First-principles data

BLYP run on Sr2Zr2Sb2OF2 (I4/mmm), (100)-oriented surface, slab thickness = 8.6 Å finished: mean density of states in a window of roughly ±0.2 eV centred on E_F = 0.259 states/eV per atom
N12 run on TaNb2TiN4 (P3m1) finished: mean density of states in a window of roughly ±0.2 eV centred on E_F = 0.375 states/eV per atom
DFT-PBEsol run on B2 CoGa (Pm-3m) finished: mean density of states in a window of roughly ±0.2 eV centred on E_F = 0.706 states/eV per atom, average band velocity magnitude at E_F = 2.662 10⁵ m/s, isotropically averaged Drude plasma energy = 4.241 eV, direction-averaged ρλ = 13.86 10⁻¹⁶ Ω m²
DFT (r2SCAN) run on CrWPt6 (P-6m2) (remark: doubtful: two programs disagree under PBEsol) finished: mean density of states in a window of roughly ±0.2 eV centred on E_F = 0.940 states/eV per atom
DFT-PBEsol run on CaAuAs (P-6m2) finished: mean density of states in a window of roughly ±0.2 eV centred on E_F = 0.294 states/eV per atom, average band velocity magnitude at E_F = 4.628 10⁵ m/s, shear modulus (VRH average) = 27.75 GPa, VRH-averaged elastic modulus E = 73.30 GPa, second-order elastic constant C11 = 152.4 GPa, second-order elastic constant C12 = 95.53 GPa
TPSS run on TiMo2 (Fd-3m) finished: mean density of states in a window of roughly ±0.2 eV centred on E_F = 0.578 states/eV per atom
DFT (r2SCAN) run on NbMo2 (P-3m1), (10-10)-oriented surface, slab thickness = 7.8 Å finished: mean density of states in a window of roughly ±0.2 eV centred on E_F = 0.814 states/eV per atom
OFR2 run on Y2ScZn (P4mm) finished: mean density of states in a window of roughly ±0.2 eV centred on E_F = 1.175 states/eV per atom, average band velocity magnitude at E_F = 2.049 10⁵ m/s
DFT-PBEsol run on TaWIrNi5 (Amm2) finished: mean density of states in a window of roughly ±0.2 eV centred on E_F = 0.686 states/eV per atom, shear modulus (VRH average) = 107.7 GPa, VRH-averaged elastic modulus E = 285.8 GPa, ν_VRH = 0.327, polycrystalline longitudinal sound velocity = 5.391 km/s, transverse sound velocity v_t of the polycrystalline aggregate = 2.733 km/s
DFT (r2SCAN) run on perovskite-type YRh3B (Pm-3m) finished: mean density of states in a window of roughly ±0.2 eV centred on E_F = 0.675 states/eV per atom
DFT (r2SCAN) run on CaPdAgSi2, (100)-cut slab, approximately 10 Å thick, with Cu on the outermost Ag sites finished: mean density of states in a window of roughly ±0.2 eV centred on E_F = 0.491 states/eV per atom
HSE12s+SOC run on Ti4AsSiN2 (P-6m2) finished: mean density of states in a window of roughly ±0.2 eV centred on E_F = 0.370 states/eV per atom
DFT (LDA) run on AgSbTe2 (Amm2), on the lattice of AuSbTe2 finished: mean density of states in a window of roughly ±0.2 eV centred on E_F = 0.417 states/eV per atom, average band velocity magnitude at E_F = 6.792 10⁵ m/s
WC run on Hf3Zn2In (P4/mmm) finished: mean density of states in a window of roughly ±0.2 eV centred on E_F = 0.763 states/eV per atom
DFT-PBEsol run on LaNiRuSn2 (I-4m2) finished: mean density of states in a window of roughly ±0.2 eV centred on E_F = 0.742 states/eV per atom, shear modulus (VRH average) = 36.21 GPa, VRH-averaged elastic modulus E = 97.48 GPa, second-order elastic constant C11 = 133.8 GPa, second-order elastic constant C12 = 83.84 GPa, second-order elastic constant C13 = 92.50 GPa
DFT (r2SCAN) run on V3NP (I4/mcm), on the lattice of Cr3NP finished: mean density of states in a window of roughly ±0.2 eV centred on E_F = 0.773 states/eV per atom
r²SCAN+SOC run on Cu2ZnSnSe3Te (Cm), (001) in-plane biaxial strain of +2.4% finished: mean density of states in a window of roughly ±0.2 eV centred on E_F = 0.046 states/eV per atom
hybrid DFT (HSE06) run on Ti3TaRu2 (P4/mmm) finished: mean density of states in a window of roughly ±0.2 eV centred on E_F = 0.545 states/eV per atom
DFT (r2SCAN) run on Nb3Mo2Ru, (010)-cut slab, thickness ≈ 14 Å, indexed as {110} in the underlying cubic cell, Ag substituted for the outermost Ru finished: mean density of states in a window of roughly ±0.2 eV centred on E_F = 0.628 states/eV per atom
DFT-PBEsol run on Pd3Pt2Ni3 (R3m), under an applied pressure of 16 GPa finished: mean density of states in a window of roughly ±0.2 eV centred on E_F = 1.518 states/eV per atom, spin polarisation near the Fermi level = -49.08 %, largest atomic spin magnetic moment = 0.788 Bohr magnetons
OFR2 run on CaMgNiGa2 (P4/mmm) finished: mean density of states in a window of roughly ±0.2 eV centred on E_F = 0.478 states/eV per atom
hybrid DFT (HSE06) run on CsInCuSe2 (Cmme) finished: mean density of states in a window of roughly ±0.2 eV centred on E_F = 0.444 states/eV per atom
DFT-PBEsol run on Rh2In3 (P-3m1), uniaxial ε_[0001] = -2.4%, ε_⊥ = 0 finished: mean density of states in a window of roughly ±0.2 eV centred on E_F = 0.643 states/eV per atom, strain energy per atom = 9.155 meV atom⁻¹, axial stress under uniaxial loading (tensile positive) = -6.846 GPa
DFT-PBEsol run on Ba2Au4Zn3Ga (P-4m2), +4.5% biaxial strain in the (001) plane, other dimensions held finished: mean density of states in a window of roughly ±0.2 eV centred on E_F = 0.426 states/eV per atom, average in-plane stress (σ_xx + σ_yy)/2 (tensile > 0) = 4.983 GPa